Computed values

DFT-HSE06 predicts that AgAlSSe [No. 9] has a unit cell volume (16 atoms) of 367.3 Å³.
PET-OMat-S+D3(BJ) (machine-learned potential) predicts that ordered Ga0.2Sc0.8N [No. 44] has a unit cell volume (20 atoms) of 274.7 Å³.
r2SCAN+U gives Li2Ni2Tc2O7 [No. 12] a conventional cell volume of 256.9 Å³ and a number of atoms in the cell of 26.
r2SCAN+rVV10 gives Cs3Rb4NaI8 [R-3m] a unit-cell volume (hexagonal axes, 48 atoms) of 2395 Å³.
rev-vdW-DF2 predicts that Sr2InN [No. 63] has a unit cell volume of 411.5 Å³, a number of atoms in the cell of 16 and a volume per atom of 25.72 Å³.
DFT (LDA) gives Sr2CaF6 [P-3m1] a volume of the unit cell of 128.6 Å³ and a number of atoms in the cell of 9.
PET-OMat-S (machine-learned potential) predicts that Pt3PdFe4 [No. 99] has a unit cell volume of 111.4 Å³, a number of atoms in the cell of 8 and a volume per atom of 13.93 Å³.
DFT-r2SCAN gives BeHg3STe3 [Amm2] a cell volume V of 473.5 Å³ and a number of atoms in the cell of 16.
DFT-r2SCAN gives Sc3Ga5O12 [Ia-3d] a unit cell volume of 1706 Å³ and a number of atoms in the cell of 160.
r2SCAN+rVV10 predicts that cubic BaHfS3 has a unit-cell volume (Z = 1) of 123.2 Å³ and a volume per atom of 24.64 Å³.
DFT-PBE predicts that LaCuO2 [No. 205] has a unit cell volume of 242.7 Å³ and a number of atoms in the cell of 16.
DFT-PBEsol predicts that cubic perovskite RbMgCl3 has a cell volume V of 122.8 Å³ and a number of atoms in the cell of 5.
r2SCAN+U gives ordered Na0.5Li0.5VCl3 [No. 146] a conventional cell volume (hexagonal axes) of 639.6 Å³ and a number of atoms in the cell of 30.
LAK gives LuIr2Al3 [No. 191] a cell volume of 101.3 Å³ and a number of formula units Z of 1.
DFT-r2SCAN predicts that Li2PdCu [No. 71] has a unit cell volume of 104.6 Å³ and a number of atoms in the cell of 8.
DFT-r2SCAN gives altaite (PbTe) a conventional cell volume of 279.2 Å³, a number of atoms in the cell of 8 and a volume per atom of 34.90 Å³.
DFT-r2SCAN predicts that AgCu2GaS4 [No. 31] has a cell volume V (16 atoms) of 308.0 Å³ and a volume per atom of 19.25 Å³.
DFT-r2SCAN gives TiCoSn [No. 62] a cell volume (Z = 4) of 199.3 Å³.
SevenNet-0 (machine-learned potential) gives rock-salt SrS a unit cell volume (8 atoms) of 223.1 Å³.
Stillinger-Weber (force field) gives Cd4SeS3 [No. 215] a unit cell volume of 204.2 Å³ and a number of formula units Z of 1.
DFT-PBEsol predicts that ZrSi2Ge3 [No. 119] has a volume of the unit cell (12 atoms) of 281.7 Å³.
PET-MAD-S 1.6 (machine-learned potential) gives Nb3TiC2Ge2 [No. 156] a cell volume (Z = 1) of 112.0 Å³.
N12 predicts that Hf3Zn2CdGa6 [No. 12] has a cell volume V (Z = 2) of 396.6 Å³.
DFT-r2SCAN gives Ba3GeS2O3 [No. 160] a unit cell volume (hexagonal axes, Z = 3) of 655.4 Å³ and a volume per atom of 24.28 Å³.
DFT-r2SCAN gives BaAuInO4 [C2/c] a unit-cell volume (Z = 8) of 901.0 Å³.
DFT-r2SCAN gives NaSnP [No. 186] a unit cell volume (Z = 2) of 153.4 Å³.
MACE-MPA-0 (machine-learned potential) predicts that Ru2Ni [P-3m1] has a cell volume of 39.46 Å³, a number of atoms in the cell of 3 and a volume per atom of 13.15 Å³.
r2SCAN+U gives Sr2Mn(PO4)(P2O7) [No. 14] a conventional cell volume of 862.2 Å³ and a number of formula units Z of 4.
DFT-r2SCAN gives YNi2GeSb [No. 42] a conventional cell volume of 352.5 Å³ and a number of atoms in the cell of 20.
PET-OMat-S (machine-learned potential) gives Pt2Ni3Pd3Ge4Si4 [No. 107] a conventional cell volume (Z = 2) of 460.0 Å³.
DFT-r2SCAN predicts that In3Al5N8 [P3m1] has a conventional cell volume of 196.4 Å³ and a number of atoms in the cell of 16.
r2SCAN+D4 gives CsGaOSe [Pmm2] a cell volume (4 atoms) of 100.7 Å³.